1. CsCl-type YRh: BEEF-vdW spin contribution to the Rh magnetic moment 0.00 μB